Calculated properties

HgCdTe2(100) [zincblende (110)] on SrO(100)
functional: r2SCAN+rVV10
work of separation: 0.407 J/m²
shortest distance across: 2.22 Å
interface dipole: 2.00 eV